crystal	symmetry	theory	Debye characteristic temperature [K]	experimental value
Tl	P63/mmc	B3LYP	76.7	Debye temperature = 78.5 K (α, A3)
monoclinic Cu2GeS3	-	r2SCANh	364	Debye temperature = 254 K (300 K)